DFT results

With r2SCAN, harmonic, we obtain for InLaSr (space group Pnma) a min. optical phonon freq. at Γ (DFT-r2SCAN, neg. if imag.) of 27 cm⁻¹, a max. phonon frequency at q = 0 (r2SCAN, without NAC) of 148 cm⁻¹, a r2SCAN minimum phonon frequency ω$_{min}$ over cell-doubling modes (< 0 if imaginary) of 23 cm⁻¹, a wavenumber of the largest imaginary mode at the r²SCAN level (written as negative, 0 if absent) of 0 cm⁻¹, a phonon cutoff frequency from r2SCAN of 151 cm⁻¹ and a first moment of the normalized r2SCAN phonon density of states of 87 cm⁻¹.